{"compound": "intermetallic ErPdSn", "space_group": "P-62m, No. 189", "method": "r²SCAN", "wavelength of the dip in reflectivity [nm]": 470, "reflectance at the dip [%]": 41}
{"compound": "intermetallic Y3RhZn2", "space_group": "Cmmm, No. 65", "method": "r²SCAN", "colour parameter L*": 72, "colour parameter a*": 5, "b* value": 2, "chroma in the CIE L*a*b* colour space": 5}